First-principles data

Q: What does r2SCAN give for Ag8SnSe6 (Pmn21)?
A: The hole mass parallel to the c-axis is 1.9 mₑ, the hole effective mass along b is 1.9 mₑ and the hole effective mass along the a axis is 2.4 mₑ.

Task: estimate the r2SCAN result for Ca1 F1 Li1 O6 Ta2 (Imma).
Answer: hole effective mass along b 2.1 mₑ, hole mass parallel to the c-axis 2.6 mₑ and hole effective mass along the a axis 3.2 mₑ

Task: estimate the r²SCAN+U result for Mn3WO6 (R-3).
Answer: ab-plane hole mass 4.2 mₑ and hole mass parallel to the c-axis 5.0 mₑ

Task: estimate the r²SCAN+rVV10 result for Ba1 Np1 Rb1 S4 (I4mm).
Answer: ab-plane hole mass 3.1 mₑ and hole mass parallel to the c-axis 24 mₑ

Q: What does r²SCAN+rVV10 give for C14H12N2O4SZn (P-1)?
A: The hole effective mass along the a axis is 3.8 mₑ.

Task: estimate the r2SCAN result for CsPaGeO5 (C2/c).
Answer: m_h at 3° to [001] 0.98 mₑ, hole effective mass along b 5.2 mₑ and effective mass of holes at 3° to the bc-plane normal 11 mₑ

Task: estimate the r²SCAN+rVV10 result for C4H12BKO12Sr (P1).
Answer: hole effective mass at 23° from [101] 6.6 mₑ, hole effective mass at 21° from [1−1−1] 12 mₑ and effective hole mass along a direction 19 degrees from the crystallographic b axis 37 mₑ

Q: What does r²SCAN+U give for Ra4CaMn2MoO12 (R3m)?
A: The ab-plane hole mass is 17 mₑ.

Q: What does r2SCAN give for BaPuTiO6 (P-31c)?
A: The ab-plane hole mass is 3.5 mₑ and the hole mass parallel to the c-axis is 10 mₑ.

Q: What does r2SCAN give for RbCr3Se3 (P63/m)?
A: The ab-plane hole mass is 36 mₑ and the hole mass parallel to the c-axis is 2.4 mₑ.

Q: What does r²SCAN+rVV10 give for AgCuBrCl2 (P-1)?
A: The hole effective mass at 17° from [01−1] is 2.7 mₑ, the effective mass of holes at 33° to the bc-plane normal is 6.2 mₑ and the hole effective mass at 17° from [111] is 22 mₑ.

Q: What does r²SCAN+rVV10 give for C13H16N2O4 (P-1)?
A: The hole effective mass at 17° from [1−10] is 0.52 mₑ and the hole effective mass at 3° from [110] is 2.0 mₑ.

Task: estimate the r2SCAN result for Br1 I1 Na4 O1 (I4mm).
Answer: ab-plane hole mass 4.4 mₑ

Q: What does r2SCAN give for Ag1 Cd1 Cs1 F6 (Imma)?
A: The hole effective mass along b is 1.9 mₑ, the hole mass parallel to the c-axis is 4.5 mₑ and the hole effective mass along the a axis is 6.4 mₑ.

Q: What does r²SCAN+U give for Gd5 O12 V2 (C2)?
A: The hole mass parallel to the c-axis is 2.0 mₑ and the hole effective mass along b is 2.5 mₑ.

Q: What does r²SCAN+rVV10 give for C10H8Cl4N2Zn (P-1)?
A: The hole effective mass along the a axis is 2.8 mₑ and the hole effective mass at 27° from [011] is 30 mₑ.

Task: estimate the r²SCAN+U result for Co1 F7 Na3 (Cm).
Answer: effective mass of holes at 20° to the bc-plane normal 2.3 mₑ

Task: estimate the r²SCAN+rVV10 result for Ca1 Li1 Pa1 S4 (Imma).
Answer: hole effective mass along the a axis 0.93 mₑ, hole effective mass along b 3.5 mₑ and hole mass parallel to the c-axis 3.8 mₑ

Q: What does r²SCAN+rVV10 give for ThGeI6 (P-31m)?
A: The ab-plane hole mass is 2.6 mₑ and the hole mass parallel to the c-axis is 0.50 mₑ.

Task: estimate the r²SCAN+rVV10 result for Ba2 La1 Mn1 Se5 (Cmc2_1).
Answer: hole mass parallel to the c-axis 3.2 mₑ, hole effective mass along the a axis 4.2 mₑ and hole effective mass along b 7.2 mₑ

Task: estimate the r²SCAN+rVV10 result for K4AuBr3 (Cmmm).
Answer: hole mass parallel to the c-axis 0.97 mₑ, hole effective mass along b 11 mₑ and hole effective mass along the a axis 22 mₑ

Q: What does r²SCAN+U give for Co1 Fr1 O8 S2 (P-1)?
A: The effective mass of holes at 18° to the bc-plane normal is 4.8 mₑ, the hole effective mass at 8° from [1−1−1] is 6.5 mₑ and the effective hole mass along a direction 19 degrees from the crystallographic b axis is 20 mₑ.

Task: estimate the r²SCAN+rVV10 result for C7H5N3O2 (P-1).
Answer: hole eff. mass (2° from a) 1.4 mₑ, effective hole mass at 6 degrees from the direction perpendicular to the a–c plane 18 mₑ and m_h at 9° to [001] 32 mₑ

Q: What does r²SCAN+rVV10 give for C17H14CuN3S (P-1)?
A: The hole effective mass along the a axis is 1.8 mₑ.